{"compound": "Na2InGaH4", "space_group": "Amm2, #38", "method": "HISS", "calculated E_g^dir [eV]": 1.724}
{"compound": "WP2 contact on CdZnTe2(001)", "method": "r2SCAN with HSE06 band edges", "remark": "this method failed its lab check", "Schottky barrier to the conduction band [eV]": 0.60, "Schottky barrier to the valence band [eV]": 0.88}
{"compound": "diamond cubic Si", "space_group": "Fd-3m", "system": "Zn on Si's site next to interstitial O", "method": "HSE06", "μ_spin(q = 0) [Bohr magnetons]": 0, "μ_spin(q = -1) [Bohr magnetons]": 1, "μ_spin(q = -2) [Bohr magnetons]": 0}
{"compound": "GaGeO3", "space_group": "P-31m", "system": "-1.2% uniaxial strain along [11-20]", "method": "DD-PBE0", "calculated E_g^dir [eV]": 5.040}
{"compound": "Fe4GeAs3", "space_group": "R3, #146", "system": "treated as non-magnetic", "method": "r2SCAN", "density ρ [g/cm³]": 8.41, "cohesion energy [eV/atom]": 3.59, "density of states at the Fermi level [per eV per atom]": 1.494}
{"compound": "C3H10Cl5Hg2N", "space_group": "P-1, #2", "method": "r2SCAN+rVV10", "calculated direct band gap with SOC [eV]": 3.31}
{"compound": "Zn4P6N12Se", "space_group": "I-43m, #217", "method": "r2SCAN with spin–orbit coupling", "spin-orbit-induced spin splitting in the valence band [meV]": 0.00, "spin-orbit-induced spin splitting in the conduction band [meV]": 0.00}
{"compound": "NbCu", "space_group": "P4/mmm, #123", "method": "r2SCAN", "ΔE_f [eV/atom]": 0.09}
{"compound": "Ga2Al3P3Sb2", "space_group": "R3m, #160", "method": "r2SCAN", "atomic volume [Å^3/atom]": 23.7}
{"compound": "V2MoO8", "space_group": "Cmm2, #35", "method": "PBEsol", "hole effective mass (harmonic mean over directions) [m₀]": 1.944}
{"compound": "Cd2HgSSe2", "space_group": "I-4m2", "system": "(100) surface, 6.4 Å film", "method": "PBEsol", "surface ionization energy [eV]": 5.48}
{"compound": "YThOsGa", "space_group": "Amm2", "method": "r2SCAN", "C_abs/V of a small sphere in water (400–700 nm) [μm²/μm³]": 13, "C_abs/V of a small sphere in water (700–1350 nm) [μm²/μm³]": 4.2}
{"compound": "FeRh2Cu2", "space_group": "R-3m, #166", "method": "r2SCAN", "reflectance at 450 nm [%]": 63, "reflectance at 550 nm [%]": 62, "reflectance at 633 nm [%]": 60, "reflectance at 650 nm [%]": 60}
{"compound": "C15 GdPt2", "method": "PBEsol", "majority-spin plasma energy [eV]": 2.7, "N(E_F) for majority spin [per eV per atom]": 0.23, "electron-phonon coupling strength in the majority-spin channel": 0.41, "spin-resolved λ_tr for the majority channel": 0.44, "Drude plasma energy ħω_p in the minority-spin channel [eV]": 1.6, "N(E_F) for minority spin [per eV per atom]": 0.14}
{"compound": "rutile HfO2", "measured": "HfO2 (monoclinic, P21/c): linear thermal expansion coefficient 6.5 10⁻⁶/K (273 to 673 K)", "method": "fully quasi-harmonic phonons in HSE06 (with r2SCAN's k-mesh correction)", "HSE06 fully quasi-harmonic mean linear CTE at 300 K [ppm/K]": 2.9}
{"compound": "AuScSnSe3", "space_group": "Pnma", "method": "HSE06", "calculated band gap E_g [eV]": 0.28}
{"compound": "(100) Na4InBr5 surface", "space_group": "I4/m, #87", "system": "14.4 Å thick film", "method": "N12", "remark": "doubtful: it includes the strain energy of another functional's geometry", "surface formation energy [J/m2]": 0.12}
{"compound": "SrZnIn3", "space_group": "I4mm, #107", "method": "r2SCAN", "elastic stiffness constant C11 [GPa]": 76.7, "elastic stiffness constant C12 [GPa]": 27.6, "elastic stiffness constant C13 [GPa]": 29.4, "elastic stiffness constant C33 [GPa]": 99.0, "elastic stiffness constant C44 [GPa]": 30.5, "elastic stiffness constant C66 [GPa]": 27.1}
{"compound": "Be on amorphous HfSiO4", "method": "r2SCAN with HSE06 band edges", "remark": "a learned potential made the glass; doubtful", "Schottky barrier to the valence band [eV]": 4.858}
{"compound": "SiO2", "space_group": "Cm, #8", "method": "diffusion Monte Carlo on cohesion (with LDA's fixed nodes, against r2SCAN)", "cohesive energy correction ΔE_coh from diffusion quantum Monte Carlo [eV/atom]": 0.04}
{"compound": "MgAl10O16", "space_group": "R3m, #160", "measured": "MgAl10O16 (spinel, Fd-3m): refractive index 1.729 (at 589 nm, synthetic)", "method": "r2SCAN shifted to the HSE06 gap", "long-wavelength limit of the optical refractive index n_∞": 1.68, "ε_∞": 2.82, "optical constant n at 589 nm": 1.69, "birefringence Δn at long wavelengths": 0.009, "Δn at 589 nm": 0.008, "reciprocal dispersive power": 82}
{"compound": "Ba6Ag5Sn", "space_group": "Immm", "method": "r2SCAN", "Im ε_inter at ħω = 0.5 eV": 33, "Im ε_inter at ħω = 0.75 eV": 32, "Im ε_inter at ħω = 1 eV": 27, "Im ε_inter at ħω = 1.25 eV": 16, "Im ε_inter at ħω = 1.5 eV": 11, "Im ε_inter at ħω = 2 eV": 6.8}
{"compound": "Sr6CaZr(BO3)6", "space_group": "R-3, #148", "method": "r2SCAN", "bulk-to-shear modulus ratio": 1.58, "longitudinal acoustic velocity [km/s]": 5.46, "S-wave velocity V_S [km/s]": 3.20, "mean acoustic wave velocity [km/s]": 3.55, "Debye temp. [K]": 452, "glass limit of κ_lat [W/(m·K)]": 1.2}
{"compound": "KAlAs2O7", "space_group": "P-1, #2", "method": "r2SCAN", "calculated direct band gap [eV]": 4.28}